CMoSZr (P-6m2); rev-vdW-DF2 (remark: doubtful: it includes the strain energy of another functional's geometry); E<sub>f</sub>: -0.94 eV per atom
K<sub>2</sub>MnTiCl<sub>6</sub> (potassium manganese titanium chloride) (Pmc2<sub>1</sub>); r2SCAN+U; E<sub>f</sub>: -1.96 eV per atom
CCaO<sub>3</sub> (P2<sub>1</sub>2<sub>1</sub>2<sub>1</sub>); HSE06; E<sub>f</sub>: -2.34 eV per atom [experiment: CCaO3 (R-3c): formation enthalpy -1211.3 kJ/mol, or -2.5109 eV/atom (298 K)]
ordered Cs<sub>0.5</sub>K<sub>0.5</sub>PS<sub>3</sub> (C2); r2SCAN+rVV10; E<sub>f</sub>: -0.81 eV per atom
Tl2CoF4 (I4/mmm); r2SCAN; E<sub>f</sub>: -2.07 eV per atom
ordered Cd<sub>0.5</sub>Hg<sub>0.5</sub>Te (P3m1); RPBE; E<sub>f</sub>: -0.37 eV per atom
Hf2ZrTaN4 (I-4m2); r2SCAN; E<sub>f</sub>: -1.67 eV per atom
Zr<sub>4</sub>FeOsB<sub>4</sub> (zirconium iron osmium boride) (Pmm2); PBE; E<sub>f</sub>: -0.71 eV per atom